At the PBE+D4 level, orthorhombic Al2CO (No. 46) shows a theoretical band gap of 0.00 eV.
According to DFT (PBEsol), GeSi5C6 (P3m1) has a theoretical band gap of 1.60 eV.
According to r2SCAN meta-GGA, HfZr2CN2 (P-3m1) has a theoretical band gap of 0.00 eV.
According to HSEsol, K2AuSb (Cmcm) has a theoretical band gap of 1.38 eV.
According to DFT (PBE), orthorhombic Y3Al11 (No. 71) has a theoretical band gap of 0.00 eV.
At the PW91 level, trigonal EuSnNSb (No. 156) shows a theoretical band gap of 0.00 eV.
According to DD-RSH-CAM, monoclinic KNa2BP2 (No. 12) has a theoretical band gap of 3.20 eV.
At the DFT (PBE) level, rhombohedral MgCN2 (No. 166) (-1.2% biaxial strain in the (0001) plane) shows a theoretical band gap of 3.51 eV.
At the LAK level, GaAl2P2As (Cm) shows a theoretical band gap of 2.16 eV.
According to HSE06 hybrid DFT, orthorhombic Mg3TeSe2 (No. 44) has a theoretical band gap of 2.95 eV.
According to r2SCAN meta-GGA, L12 ScAl3 (Pm-3m) (on the lattice of ScGa3) has a theoretical band gap of 0.00 eV.
At the DFT-LDA level, zinc-blende CdSe (+0.8% biaxial strain in the (111) plane) shows a theoretical band gap of 0.48 eV. Experiment gives unstrained CdSe (sphalerite, F-43m) a band gap of 1.7 eV (300 K, direct).
According to HSEsol, monoclinic Ga2Al2As3Bi (No. 6) (+1% uniaxial strain along [100]) (remark: doubtful: the step to a band edge, which was taken from another method's bands, may not hold here) has a theoretical band gap of 0.00 eV.
According to r2SCAN meta-GGA, H2O (P41212) has a theoretical band gap of 6.12 eV. When H2O (ice, P63/mmc) is measured, the optical gap is 7.4 eV (ultraviolet absorption edge).
At the DD-r2SCANH with spin-orbit coupling level, rhombohedral CaLa2SnO6 (No. 148) shows a theoretical band gap of 6.90 eV.
According to DFT (PBE), NiAgIn2 (Fm-3m) has a theoretical band gap of 0.00 eV.